| Formula | Space group | Case | Functional | Remark | Result | experimental value |
|---|---|---|---|---|---|---|
| Ga6Ni5 | #71 | - | r2SCAN | - | energy above the ground-state hull 43 meV atom⁻¹; atomization energy per atom 4.03 eV atom⁻¹; total density of states (TDOS) at EF 0.40 per eV per atom; unrenormalized Sommerfeld coefficient γ0 10.3 mJ/(mol K²); mass per unit volume 8.51 g/cm^3 | - |
| CuNiSc(100) slab | #63 | film thickness 3.9 Å | PBEsol+DMFT | - | γ 6.441 mJ/(mol K²) | - |
| Al5Au7 | #12 | - | r2SCAN | - | energy above the ground-state hull 64 meV atom⁻¹; atomization energy per atom 3.80 eV atom⁻¹; total density of states (TDOS) at EF 0.28 per eV per atom; unrenormalized Sommerfeld coefficient γ0 7.8 mJ/(mol K²); mass per unit volume 12.48 g/cm^3; formation energy with SOC -0.331 eV atom⁻¹ | - |
| Na5O6Pu | #12 | - | r2SCAN | - | vibrational entropy at 50 K 18 J/(mol K); vibrational entropy at 100 K 66 J/(mol K); vibrational entropy at 200 K 176 J/(mol K); vibrational entropy at 298 K 268 J/(mol K); vibrational entropy at 600 K 456 J/(mol K); vibrational entropy at 1000 K 605 J/(mol K) | - |
| Mn6Ge2P | P-62m | - | r2SCAN | - | energy above the ground-state hull 0.0 meV atom⁻¹; atomization energy per atom 3.72 eV atom⁻¹; total density of states (TDOS) at EF 0.21 per eV per atom; unrenormalized Sommerfeld coefficient γ0 4.41 mJ/(mol K²); mass per unit volume 7.00 g/cm^3 | - |
| Cu2GeTe3 | #44 | - | r2SCAN+rVV10 | - | energy above the ground-state hull 15 meV atom⁻¹; atomization energy per atom 3.40 eV atom⁻¹; total density of states (TDOS) at EF 0.15 per eV per atom; unrenormalized Sommerfeld coefficient γ0 2.16 mJ/(mol K²); mass per unit volume 6.11 g/cm^3; formation energy with SOC -0.092 eV atom⁻¹ | Cu2GeTe3 (phase not stated): formation enthalpy -0.159 eV/atom (298 K, EMF); Cu2GeTe3 (tetragonal): density 5.95 g/cm³ (experimental, not X-ray) |
| Ti2MnAu | P4/mmm | - | r2SCAN | - | energy above the ground-state hull 48 meV atom⁻¹; atomization energy per atom 4.31 eV atom⁻¹; total density of states (TDOS) at EF 0.60 per eV per atom; unrenormalized Sommerfeld coefficient γ0 5.64 mJ/(mol K²); mass per unit volume 8.89 g/cm^3; formation energy with SOC -0.320 eV atom⁻¹ | - |
| IrLa2Pd | #11 | - | r2SCAN | - | energy above the ground-state hull 0.0 meV atom⁻¹; atomization energy per atom 5.62 eV atom⁻¹; total density of states (TDOS) at EF 0.54 per eV per atom; unrenormalized Sommerfeld coefficient γ0 5.12 mJ/(mol K²); mass per unit volume 9.67 g/cm^3; formation energy with SOC -0.831 eV atom⁻¹ | - |
| Ba5Sn2 | #72 | - | r2SCAN | - | energy above the ground-state hull 61 meV atom⁻¹; atomization energy per atom 2.98 eV atom⁻¹; total density of states (TDOS) at EF 0.17 per eV per atom; unrenormalized Sommerfeld coefficient γ0 2.87 mJ/(mol K²); mass per unit volume 4.94 g/cm^3; formation energy with SOC -0.600 eV atom⁻¹ | - |
| Co3Cu2Ni | #6 | - | PBEsol+DMFT | - | γ 175.20 mJ/(mol K²) | - |
| CSnV3 | #63 | - | r2SCAN | - | energy above the ground-state hull 59 meV atom⁻¹; atomization energy per atom 5.31 eV atom⁻¹; total density of states (TDOS) at EF 0.39 per eV per atom; unrenormalized Sommerfeld coefficient γ0 4.55 mJ/(mol K²); mass per unit volume 6.86 g/cm^3; formation energy with SOC -0.336 eV atom⁻¹ | - |
| CsBrF4 | Immm | - | r2SCAN | - | Cv (T = 50 K) 58.2 J/(mol K); Cv (T = 100 K) 90.0 J/(mol K); Cv (T = 200 K) 120.6 J/(mol K); Cv (T = 298 K) 133.8 J/(mol K); Cv (T = 600 K) 145.2 J/(mol K); Cv (T = 1000 K) 148.2 J/(mol K) | - |
| NO2SrTa | #9 | - | r2SCAN | - | vibrational entropy at 50 K 8.5 J/(mol K); vibrational entropy at 100 K 32.5 J/(mol K); vibrational entropy at 200 K 78.5 J/(mol K); vibrational entropy at 298 K 115.0 J/(mol K); vibrational entropy at 600 K 191.5 J/(mol K); vibrational entropy at 1000 K 252.5 J/(mol K) | - |
| Ge5Ni3Sc2 | #36 | - | r2SCAN | - | energy above the ground-state hull 55 meV atom⁻¹; atomization energy per atom 4.66 eV atom⁻¹; total density of states (TDOS) at EF 0.34 per eV per atom; unrenormalized Sommerfeld coefficient γ0 8.0 mJ/(mol K²); mass per unit volume 6.91 g/cm^3 | - |
| Ag2F6La | #12 | - | r2SCAN | - | energy above the ground-state hull 88 meV atom⁻¹; atomization energy per atom 4.28 eV atom⁻¹; total density of states (TDOS) at EF 0.24 per eV per atom; unrenormalized Sommerfeld coefficient γ0 5.13 mJ/(mol K²); mass per unit volume 5.83 g/cm^3 | - |
| Y8NTe3S3 | R-3m | - | r2SCAN+rVV10 | - | energy above the ground-state hull 123 meV atom⁻¹; atomization energy per atom 5.49 eV atom⁻¹; total density of states (TDOS) at EF 0.36 per eV per atom; unrenormalized Sommerfeld coefficient γ0 12.6 mJ/(mol K²); mass per unit volume 5.32 g/cm^3; formation energy with SOC -1.731 eV atom⁻¹ | - |
| Eu2F8U | #139 | - | r2SCAN+U | - | energy above the ground-state hull 71 meV atom⁻¹; total density of states (TDOS) at EF 1.34 per eV per atom; unrenormalized Sommerfeld coefficient γ0 34.8 mJ/(mol K²); mass per unit volume 6.16 g/cm^3; DOS at the Fermi level (SOC included) 1.33 per eV per atom | - |
| InNV2 | #194 | - | PBEsol+DMFT | - | γ 9.548 mJ/(mol K²) | - |
| EuLa2Si2 | #127 | - | r2SCAN | - | energy above the ground-state hull 0.0 meV atom⁻¹; atomization energy per atom 4.58 eV atom⁻¹; total density of states (TDOS) at EF 0.68 per eV per atom; unrenormalized Sommerfeld coefficient γ0 8.05 mJ/(mol K²); mass per unit volume 5.72 g/cm^3 | - |
| CrMo | #227 | - | r2SCAN | doubtful: differences from other cells or methods may come from unequal k-meshes, smearings or other settings | average linear thermal expansion coefficient at room temperature 6.457 ppm/K; Gruneisen gamma at room temperature 1.866; Cp at room temperature 45.96 J/(mol K); S_298.15 51.92 J/(mol K) | - |
| AlBa2GaPt6 | #166 | - | r2SCAN | - | energy above the ground-state hull 76 meV atom⁻¹; atomization energy per atom 5.29 eV atom⁻¹; total density of states (TDOS) at EF 0.18 per eV per atom; unrenormalized Sommerfeld coefficient γ0 4.2 mJ/(mol K²); mass per unit volume 11.71 g/cm^3; formation energy with SOC -0.788 eV atom⁻¹ | - |
| B4Ru10Sc3Ta3 | #38 | - | r2SCAN | - | energy above the ground-state hull 3 meV atom⁻¹; atomization energy per atom 6.82 eV atom⁻¹; total density of states (TDOS) at EF 0.61 per eV per atom; unrenormalized Sommerfeld coefficient γ0 28.6 mJ/(mol K²); mass per unit volume 10.65 g/cm^3; formation energy with SOC -0.642 eV atom⁻¹ | - |
| Ag5Ca2Zn4 | #71 | - | r2SCAN | - | energy above the ground-state hull 76 meV atom⁻¹; atomization energy per atom 2.37 eV atom⁻¹; total density of states (TDOS) at EF 0.32 per eV per atom; unrenormalized Sommerfeld coefficient γ0 8.4 mJ/(mol K²); mass per unit volume 6.70 g/cm^3 | - |
| CuGeO3 | #148 | - | r2SCAN | - | vibrational entropy at 50 K 8.0 J/(mol K); vibrational entropy at 100 K 27.0 J/(mol K); vibrational entropy at 200 K 66.0 J/(mol K); vibrational entropy at 298 K 98.5 J/(mol K); vibrational entropy at 600 K 170.5 J/(mol K); vibrational entropy at 1000 K 230.5 J/(mol K) | - |